First-principles data

EAM (force field) gives Co₅Ni₃ in Cmmm a volume of the conventional unit cell (Z = 2) of 177.0 Å³.

DFT (LDA) predicts that HfPI in P3m1 has a volume of the conventional unit cell of 75.64 Å³ and a number of atoms in the cell of 3.

r2SCAN+rVV10 predicts that CsSbS₆ in Pmn2₁ has a volume of the conventional unit cell (16 atoms) of 482.6 Å³.

DFT (LDA) gives SnGeS₄ in P2/m a volume of the conventional unit cell of 119.9 Å³ and a number of formula units Z of 1.

GFN1-xTB (tight binding) predicts that Al₆NP₄As in P3m1 has a volume of the conventional unit cell (12 atoms) of 240.3 Å³.

DFT-PBEsol gives LaYScGaC in Pmmm a volume of the conventional unit cell (15 atoms) of 330.1 Å³.

DFT-r2SCAN predicts that Sn₂Ge₄SeTe₅ in P3m1 has a volume of the conventional unit cell of 347.0 Å³, a number of atoms in the cell of 12 and a volume per atom of 28.92 Å³.

vdW-DF2 gives Ca₆As₃Br₂Cl in P31m a volume of the conventional unit cell (12 atoms) of 394.7 Å³.

DFT-r2SCAN predicts that Li₄TiS₃Br₂ in Imm2 has a volume of the conventional unit cell (Z = 2) of 361.4 Å³.

DFT-PBEsol gives ScInN₂ in R3̄m a volume of the conventional unit cell (hexagonal axes) of 142.6 Å³ and a number of formula units Z of 3.

r2SCAN+rVV10 predicts that In₅Al₄P₉ in I4̄m2 has a volume of the conventional unit cell of 830.5 Å³, a number of formula units Z of 2 and a volume per atom of 23.07 Å³.

rev-vdW-DF2 gives WNbSe4 in P-6m2 a volume of the conventional unit cell of 127.5 Å³ and a number of formula units Z of 1.